First-principles data

crystal & symmetry & theory & result & experiment \\
\hline
dhcp gold & - & PBEsol with spin–orbit coupling & resistivity ρ$_{a}$ at T = 300 K 3.3 micro-ohm cm; resistivity parallel to c at 300 K 3.6 micro-ohm cm & Au (Fm-3m): resistivity 2.3 μΩ cm (bonding wire); Au (fcc, Fm-3m): resistivity 2.2 μΩ cm (293 K) \\
V$_{7}$Si & I4/mmm & DFT-r2SCAN & resistivity ρ$_{a}$ at T = 300 K 76 micro-ohm cm; resistivity parallel to c at 300 K 110 micro-ohm cm & - \\
Pr$_{2}$Ni$_{2}$Sn & Immm & DFT-r2SCAN & resistivity ρ$_{a}$ at T = 300 K 45 micro-ohm cm; b-axis resistivity at 300 K 66 micro-ohm cm; resistivity parallel to c at 300 K 64 micro-ohm cm & - \\
LiSr$_{4}$Tm$_{3}$Se$_{8}$ & R$\bar{3}$m & DFT-r2SCAN & resistivity ρ$_{a}$ at T = 300 K 30 micro-ohm cm; resistivity parallel to c at 300 K 30 micro-ohm cm & - \\